Calculated properties

YScGaN3 (P3m1); SevenNet-l3i5 (machine-learned potential); volume of the unit cell (6 atoms): 72.38 Å³; volume per atom: 12.06 Å³
Mn2PtCu8 (C2/m); DFT-PBEsol (remark: not the ground state); volume of the unit cell: 267.0 Å³; number of formula units Z: 2; volume per atom: 12.14 Å³